{"compound": "tetragonal LuAgS₂", "space_group": "I4₁/amd", "method": "r2SCAN meta-GGA", "crystallographic density Dx [g cm⁻³]": 6.84}
{"compound": "InVO₄-V", "method": "r2SCAN meta-GGA", "crystallographic density Dx [g cm⁻³]": 5.79, "E_coh per atom [eV atom⁻¹]": 5.30, "measured": "InVO4 (phase not stated): density 4.61 g/cm³ (crystalline phase)"}